Computed values

* Hf2CdN (space group Cmcm): r²SCAN volume of the unit cell 261.9 Å³, number of atoms in the cell 16
* Pt2S3Se (space group P21/m): r2SCAN+D3(BJ) volume of the unit cell 233.1 Å³, number of formula units Z 2
* Eu2ZnH4Br2 (space group C2/c): r²SCAN volume of the unit cell (Z = 4) 639.4 Å³
* AlGaSb2 (space group P-4m2): r²SCAN volume of the unit cell 116.9 Å³, number of formula units Z 1, volume per atom 29.23 Å³
* cubic ZrO2 (space group Fm-3m): GGA-PBE volume of the unit cell 133.9 Å³, number of formula units Z 4, volume per atom 11.16 Å³
* HfZr3O8 (space group Pmm2): SevenNet-0 (machine-learned potential) volume of the unit cell 139.5 Å³, number of formula units Z 1
* CoNiSn (space group F-43m): GGA-PBEsol (remark: not the ground state) volume of the unit cell 183.7 Å³, number of atoms in the cell 12
* Ni3Pb4 (space group R-3m): MACE-MPA-0 (machine-learned potential) volume of the unit cell (hexagonal axes, 21 atoms) 450.7 Å³, volume per atom 21.46 Å³
* Cu4ZnAl (space group C2/m): r2SCAN+D3(BJ) volume of the unit cell 143.3 Å³, number of formula units Z 2, volume per atom 11.94 Å³
* BeZnGe2As4 (space group I-42m): r²SCAN volume of the unit cell 337.4 Å³, number of formula units Z 2
* CaCuZn2 (space group R3m): PET-MAD-S 1.6 (machine-learned potential) volume of the unit cell (hexagonal axes) 235.6 Å³, number of formula units Z 3, volume per atom 19.63 Å³
* LiFeO(AsO4) (space group P2/c): r2SCAN+U volume of the unit cell 189.4 Å³, number of formula units Z 2